DFT results

Compound, Space group, System, Theory, Remark, Result
Mo₂F₇ (molybdenum fluoride), "Cmcm, #63", -, r2SCAN+U, -, density 4.13 g/cm³; energy above competing phases 58 meV/atom
BaMoF6, Fm-3m, -, r2SCAN+U, the magnetic order is undecided, net moment 0.00 μB/atom
Cr23C6-type Co₂₃B₆, -, -, r2SCAN, the magnetic order is undecided, largest atomic moment 2.23 μB; magnetisation 1.44 T; size of the spin polarisation at Fermi level 54 %
Y₃SbTe₂Cl₂, "Cmmm, #65", -, r2SCAN, -, density 4.54 g/cm³; energy above competing phases 34 meV/atom; cohesive energy 4.65 eV/atom
hcp Re, "P6₃/mmc, #194", at a pressure of 7.5 GPa, PBEsol, -, change in volume -1.814 %
K₄Fe₂O₃ (potassium iron oxide), "Ama2, #40", -, r2SCAN, -, net moment 0.00 μB/atom
gamma-TiAl, P4/mmm, -1% uniaxial strain along [110], r2SCAN, -, "density of states within about 0.2 eV of the Fermi level 0.778 states/eV per atom; mean Fermi velocity 4.167 10⁵ m/s; Drude plasma energy (mean over directions) 5.034 eV; resistivity times mean free path, ρλ (mean over directions) 9.035 10⁻¹⁶ Ω m²; energy relative to the unstrained cell 0.659 meV/atom; uniaxial stress, positive in tension -1.308 GPa"
Ca₃PbH₄ (calcium lead hydride), "P4/mmm, #123", -, r2SCAN, -, net moment 0.00 μB/atom
NiTeO₄, "P2₁/c, #14", -, HSE06, -, calculated band gap 2.57 eV
Te₂IBr, "C2/m, #12", -, HSE06+D3, -, volume 33.0 Å³/atom
K₂TaNbO₆ (potassium tantalum niobium oxide), "P4/mmm, #123", -, PBE, -, lattice constant a 5.695 Å; lattice constant c 4.027 Å; density 5.696 g/cm³; mean distance to the nearest neighbour 2.180 Å
HfTiS₂Se₂, -, "point defect Br_S in a sheet, 25% Br-doped, at an in-plane biaxial strain of -1.6%", PBEsol, doubtful, work function 5.14 eV